First-principles data

CoNbTe2 [P3m1] was studied in r2SCAN+rVV10, where its energy above hull equals 0.0 meV/atom, its cohesive energy equals 4.64 eV/atom, its density equals 7.13 g/cm³ and its formation energy with spin-orbit coupling equals -0.444 eV/atom.
Within r²SCAN, Cs2F12KSc3 [R-3m] is found to have an energy above hull of 17 meV/atom, a cohesive energy of 5.27 eV/atom and a density of 3.34 g/cm³.
AlO4RbSi [P63] was studied in r²SCAN, where its energy above hull equals 0.0 meV/atom, its cohesive energy equals 5.93 eV/atom and its density equals 3.21 g/cm³. When AlO4RbSi (Pna21) is measured, the density is 3.14 g/cm³.
Within r2SCAN+rVV10, Br6InRbTh [P-31c] is found to have an energy above hull of 58 meV/atom, a cohesive energy of 3.76 eV/atom, a density of 4.11 g/cm³ and a formation energy with spin-orbit coupling of -1.674 eV/atom.
Within r2SCAN+rVV10, CsInSe2 [C2/c] is found to have an energy above hull of 0.0 meV/atom, a cohesive energy of 3.36 eV/atom and a density of 4.78 g/cm³.
CaGaLaO4 [Pnma] was studied in r²SCAN, where its energy above hull equals 0.0 meV/atom, its cohesive energy equals 5.94 eV/atom and its density equals 4.80 g/cm³.
Within r²SCAN, CsF6Ga3O6Se2 [P63mc] is found to have an energy above hull of 0.0 meV/atom, a cohesive energy of 4.16 eV/atom and a density of 4.39 g/cm³.
Within r2SCAN+U, CeCs2F6Tl [Fm-3m] is found to have an energy above hull of 56 meV/atom and a density of 5.00 g/cm³.
As4Ni4Zr3 [I-42m] was studied in r²SCAN, where its energy above hull equals 73 meV/atom, its cohesive energy equals 5.11 eV/atom and its density equals 7.01 g/cm³.
Ca2NiRhO6 [P21/c] was studied in r2SCAN+U, where its energy above hull equals 21 meV/atom and its density equals 5.02 g/cm³.
fluoro-tremolite Ca2F2Mg5O22Si8 was studied in r²SCAN, where its energy above hull equals 0.0 meV/atom, its cohesive energy equals 6.13 eV/atom and its density equals 3.01 g/cm³. In experiments on it, the density is 3.018 g/cm³ (fluor-tremolite, 293 K, X-ray).
Within r2SCAN+rVV10, C11H12Cl3NO3 [P-1] is found to have an energy above hull of 272 meV/atom, a cohesive energy of 4.64 eV/atom and a density of 1.57 g/cm³.
Within r²SCAN, ordered Ba0.5Ca0.5TcO4 [P-3m1] is found to have an energy above hull of 81 meV/atom, a cohesive energy of 5.46 eV/atom and a density of 3.71 g/cm³.
AgHgRhF6 [P-31c] was studied in r²SCAN, where its energy above hull equals 15 meV/atom, its cohesive energy equals 3.16 eV/atom, its density equals 6.58 g/cm³ and its formation energy with spin-orbit coupling equals -1.595 eV/atom.
AtLi [P63mc] was studied in r2SCAN+rVV10, where its energy above hull equals 10 meV/atom, its density equals 5.09 g/cm³ and its formation energy with spin-orbit coupling equals -1.015 eV/atom.
ordered NiPSe1.5S1.5 [P1] was studied in r2SCAN+rVV10, where its energy above hull equals 5 meV/atom, its cohesive energy equals 3.77 eV/atom and its density equals 4.24 g/cm³.
Within r2SCAN+U, Bi2NiAlO6 [R3] is found to have an energy above hull of 89 meV/atom, a density of 8.47 g/cm³ and a formation energy with spin-orbit coupling of -1.628 eV/atom.
Within r2SCAN+rVV10, ordered RbI0.25Br0.75 [I4/mmm] is found to have an energy above hull of 14 meV/atom, a cohesive energy of 3.05 eV/atom, a density of 3.46 g/cm³ and a formation energy with spin-orbit coupling of -1.897 eV/atom.
Ba2S5SbTl [Cmc21] was studied in r2SCAN+rVV10, where its energy above hull equals 17 meV/atom, its cohesive energy equals 4.09 eV/atom, its density equals 5.21 g/cm³ and its formation energy with spin-orbit coupling equals -1.308 eV/atom.
Br6KPbY [P-31c] was studied in r2SCAN+rVV10, where its energy above hull equals 25 meV/atom, its cohesive energy equals 3.66 eV/atom, its density equals 4.11 g/cm³ and its formation energy with spin-orbit coupling equals -1.703 eV/atom.
HgAuSe [C2/m] was studied in r2SCAN+rVV10, where its energy above hull equals 63 meV/atom, its cohesive energy equals 2.53 eV/atom, its density equals 10.6 g/cm³ and its formation energy with spin-orbit coupling equals -0.095 eV/atom.
HINa2S [P21/m] was studied in r²SCAN, where its energy above hull equals 0.0 meV/atom, its cohesive energy equals 2.83 eV/atom, its density equals 2.91 g/cm³ and its formation energy with spin-orbit coupling equals -1.079 eV/atom.
C8H18N2O9 [P2/c] was studied in r2SCAN+rVV10, where its energy above hull equals 99 meV/atom, its cohesive energy equals 4.46 eV/atom and its density equals 1.59 g/cm³.
Mg2NiNb2O8 [C2/c] was studied in r2SCAN+U, where its energy above hull equals 26 meV/atom and its density equals 4.92 g/cm³.
KNaCuP [P21/m] was studied in r²SCAN, where its energy above hull equals 13 meV/atom, its cohesive energy equals 2.74 eV/atom and its density equals 2.87 g/cm³.
Cs4NpSe8Y3 [R-3m] was studied in r2SCAN+rVV10, where its energy above hull equals 3 meV/atom, its cohesive energy equals 4.65 eV/atom, its density equals 5.33 g/cm³ and its formation energy with spin-orbit coupling equals -1.968 eV/atom.
Within r2SCAN+rVV10, Ba2Cu2S3 [C2/m] is found to have an energy above hull of 83 meV/atom, a cohesive energy of 4.57 eV/atom and a density of 4.65 g/cm³.
Br8Ca2PbSr [P2/m] was studied in r2SCAN+rVV10, where its energy above hull equals 32 meV/atom, its cohesive energy equals 3.76 eV/atom, its density equals 4.09 g/cm³ and its formation energy with spin-orbit coupling equals -1.960 eV/atom.
Ce2Cl3H2I [P3m1] was studied in r2SCAN+rVV10, where its energy above hull equals 4 meV/atom, its cohesive energy equals 4.25 eV/atom, its density equals 4.53 g/cm³ and its formation energy with spin-orbit coupling equals -1.903 eV/atom.
NbO4Tc [I41md] was studied in r²SCAN, where its energy above hull equals 8 meV/atom, its cohesive energy equals 6.31 eV/atom and its density equals 6.24 g/cm³.
Sr3Cu2O4F2 [I4/mmm] was studied in r²SCAN, where its energy above hull equals 31 meV/atom, its cohesive energy equals 4.93 eV/atom and its density equals 5.40 g/cm³.
C3H8MgN2O6 [P212121] was studied in r2SCAN+rVV10, where its energy above hull equals 172 meV/atom, its cohesive energy equals 4.47 eV/atom and its density equals 1.62 g/cm³.